DFT results

With DFT-r2SCAN, we obtain for tetragonal TiPd9Al2 (P4/mmm, #123) a V_zz(Ti) of -0.16 ×10²¹ V/m², a Ti-site field-gradient asymmetry parameter of 0.00, a magnitude of the Ti quadrupole coupling constant of 0.985 MHz, a highest zero-field quadrupole resonance frequency of the Ti nuclei of 0.211 MHz, a V_zz(Al) of 0.05 ×10²¹ V/m² and an Al-site field-gradient asymmetry parameter of 0.00.

With r2SCAN+rVV10, we obtain for orthorhombic C18H10FeN6Pd (Pnnm, #58) a V_zz(Fe) of -2.30 ×10²¹ V/m² and a Fe-site field-gradient asymmetry parameter of 0.80.